Al2Au2Sr in I4/mmm, no. 139 | r2SCAN | unit cell volume (Z = 2) 214.6 Å³
Mg2O3Zn in Cmmm, no. 65 | rigid-ion Morse (force field) | unit cell volume (Z = 4) 224.9 Å³